Calculated properties

Within r2SCAN+rVV10, silica(110) [I-42d]/monoclinic tantalum pentoxide (111) is found to have a minimum distance across the interface d_min of 1.66 Å.
Sr2Ir3ZnGe4 in P-4m2, no. 115 was studied in DFT (r2SCAN), where its density of states at the Fermi level equals 0.59 per eV per atom.
ScAl2CON in R-3m, no. 166 (temperature: 600 K) was studied in DFT (r2SCAN), where its 50% thermal conductivity accumulation frequency at 100 nm grain size equals 196 cm-1 and its 90% thermal conductivity accumulation frequency at 100 nm grain size equals 417 cm-1.
Within DFT (r2SCAN), AlZr4N3(10-12) in P63/mmc, no. 194 is found to have a surface formation energy of 1.97 J m-2.
Within DFT (r2SCAN), Ru3PdAl4 in Pmmm, no. 47 is found to have a L* (CIELAB colour) of 72, a redness (a*) of 0.00, a colour coordinate b* of -2 and a chroma in the CIE L*a*b* colour space of 2.
Within r2SCAN+rVV10, Pr2MnN3 in Immm, no. 71 is found to have a mean atomic volume of 14.6 Å^3/atom.
C24H36CoN2O8 in P1, no. 1 was studied in hybrid DFT (HSE06), where its calculated band gap equals 4.53 eV.
Cu2ZrS3(110) in C2/m, no. 12 (10.9 Å thick film) was studied in DFT (LDA), where its valence band maximum below the vacuum level equals 5.66 eV.